DFT results

Within HSE06+SOC, BiInSe3 (R3m) is found to have an equilibrium electron-hole pair density of the undoped crystal at 300 K of 3.2e+13 per cm³, an equilibrium electron-hole pair density of the undoped crystal at 600 K of 4.1e+16 per cm³ and an equilibrium electron-hole pair density of the undoped crystal at 900 K of 6.6e+17 per cm³.

Within r2SCAN+SOC, manganese tetraphosphide (MnP4) (Cc) (remark: The undoped crystal's own electrons and holes change the coefficient by 10 μV/K or more up to 10¹⁸ per cm³ at 600 K and up to 10¹⁹ at 900 K, and the second set's often at heavier doping and lower temperature too. Those values hang on the gap, and on giving electrons and holes the same relaxation time. r2SCAN usually makes a gap too narrow. HSE06 gives these bands a gap of 1.70 eV) is found to have an equilibrium electron-hole pair density of the undoped crystal at 600 K of 3.5e+17 per cm³ and an equilibrium electron-hole pair density of the undoped crystal at 900 K of 8.2e+18 per cm³.

Within r2SCAN+SOC, Sn4GeTe4Se (R3m) (remark: The undoped crystal's own electrons and holes change the coefficient by 10 μV/K or more up to 10¹⁸ per cm³ at 300 K, up to 10¹⁹ at 600 K and up to 10²⁰ at 900 K, and the second set's often at heavier doping and lower temperature too. Those values, of which some even have their sign reversed, hang on the gap, and on giving electrons and holes the same relaxation time. r2SCAN usually makes a gap too narrow. HSE06 gives these bands a gap of 0.17 eV) is found to have an equilibrium electron-hole pair density of the undoped crystal at 300 K of 7.4e+17 per cm³, an equilibrium electron-hole pair density of the undoped crystal at 600 K of 6.5e+18 per cm³ and an equilibrium electron-hole pair density of the undoped crystal at 900 K of 2.2e+19 per cm³.

Bi3O3S (R-3) was studied in HSE06+SOC, where its equilibrium electron-hole pair density of the undoped crystal at 300 K equals 4.6e+20 per cm³, its equilibrium electron-hole pair density of the undoped crystal at 600 K equals 6.1e+20 per cm³ and its equilibrium electron-hole pair density of the undoped crystal at 900 K equals 7.9e+20 per cm³.

Within HSE06+SOC, Ga2SrP2 (R-3m) is found to have an equilibrium electron-hole pair density of the undoped crystal at 300 K of 1.8e+14 per cm³, an equilibrium electron-hole pair density of the undoped crystal at 600 K of 1.2e+17 per cm³ and an equilibrium electron-hole pair density of the undoped crystal at 900 K of 1.4e+18 per cm³.

lanthanum ditelluride (LaTe2) (Pma2) was studied in r2SCAN+SOC (remark: The undoped crystal's own electrons and holes change the coefficient by 10 μV/K or more up to 10²⁰ per cm³ at 300 K, up to 10²⁰ at 600 K and up to 10²⁰ at 900 K, and the second set's often at heavier doping and lower temperature too. Those values hang on the overlap, and on giving electrons and holes the same relaxation time. r2SCAN can close a real gap. HSE06 gives these bands no gap), where its equilibrium electron-hole pair density of the undoped crystal at 300 K equals 6.4e+19 per cm³, its equilibrium electron-hole pair density of the undoped crystal at 600 K equals 1.2e+20 per cm³ and its equilibrium electron-hole pair density of the undoped crystal at 900 K equals 1.8e+20 per cm³.

Within HSE06+SOC, tantalum trisulphide (TaS3) (P21/m) is found to have an equilibrium electron-hole pair density of the undoped crystal at 300 K of 3.4e+15 per cm³, an equilibrium electron-hole pair density of the undoped crystal at 600 K of 1.1e+18 per cm³ and an equilibrium electron-hole pair density of the undoped crystal at 900 K of 1e+19 per cm³.

Within HSE06+SOC, 2H-molybdenum(IV) selenide is found to have an equilibrium electron-hole pair density of the undoped crystal at 900 K of 3.4e+16 per cm³.